Computed values

rVV10 gives ZrPt3S3Se5 (Pm, No. 6) a unit cell volume (12 atoms) of 267.2 Å³ and a volume per atom of 22.27 Å³. r2SCAN gives AcPd3 (R-3m, No. 166) a unit cell volume (hexagonal axes, 36 atoms) of 722.9 Å³. PET-OMat-S (machine-learned potential) predicts that ordered Hf0.5Zr0.5O2 (Pc, No. 7) has a unit cell volume of 142.3 Å³ and a number of atoms in the cell of 12. r2SCAN predicts that Li3BeO(PO4) (P21) has a unit cell volume (20 atoms) of 179.8 Å³. rVV10 predicts that Mg2ZrAu4Ge (P4/mmm, No. 123) has a unit cell volume of 155.3 Å³ and a number of atoms in the cell of 8. PBEsol gives Nb2CS MAX phase (P63/mmc, No. 194) a unit cell volume (8 atoms) of 107.0 Å³ and a volume per atom of 13.37 Å³. r2SCAN+rVV10 gives NiSbAs (Pmn21, No. 31) a unit cell volume of 110.3 Å³ and a number of formula units Z of 2. LDA predicts that half-Heusler LiAlSi has a unit cell volume (12 atoms) of 199.3 Å³. PET-OMAD-S (machine-learned potential) gives LaRhGe3 (I4mm, No. 107) a unit cell volume (Z = 2) of 192.8 Å³. PBEsol gives LiMg26Se26I (F-43m, No. 216) a unit cell volume (216 atoms) of 5692 Å³. PET-OMAD-S (machine-learned potential) gives Li2BeSnSe4 (I-4, No. 82) a unit cell volume (16 atoms) of 362.0 Å³. r2SCAN gives Cu4Al4Se7S (Imm2) a unit cell volume of 675.7 Å³, a number of atoms in the cell of 32 and a volume per atom of 21.12 Å³. PBEsol gives Y2Ga2AlN5 (I-4m2, No. 119) a unit cell volume of 271.1 Å³ and a number of formula units Z of 2. r2SCAN gives HfAg3 (P4/nmm, No. 129) a unit cell volume of 148.5 Å³, a number of formula units Z of 2 and a volume per atom of 18.56 Å³. SCAN predicts that MgPb2SnS4 (P2/m, No. 10) has a unit cell volume (Z = 1) of 189.1 Å³. r2SCAN+rVV10 gives 1T-TaS2 (P-3m1) a unit cell volume (3 atoms) of 58.45 Å³. LDA gives ZnSnP2 (Pmn21, No. 31) a unit cell volume (Z = 2) of 174.9 Å³. r2SCAN+rVV10 gives Sm6NiBr10 (P-1, No. 2) a unit cell volume (Z = 1) of 539.8 Å³. r2SCAN gives Mg2RuO4 (Fd-3m, No. 227) a unit cell volume of 604.2 Å³ and a number of atoms in the cell of 56. TM predicts that Ru2Si (Fm-3m, No. 225) has a unit cell volume of 173.9 Å³, a number of atoms in the cell of 12 and a volume per atom of 14.49 Å³. PBE+U predicts that MnHg2F6 (P42/mnm, No. 136) has a unit cell volume (Z = 2) of 292.1 Å³. PBEsol predicts that TiTaGe2Si2 (F222) has a unit cell volume of 357.4 Å³ and a number of formula units Z of 4. MACE-MPA-0 (machine-learned potential) predicts that MgZn5O6 (P-3m1, No. 164) has a unit cell volume of 121.1 Å³, a number of atoms in the cell of 12 and a volume per atom of 10.10 Å³. HSE06 gives LiCa2Mg3Au6 (Cmmm, No. 65) a unit cell volume (Z = 2) of 475.9 Å³.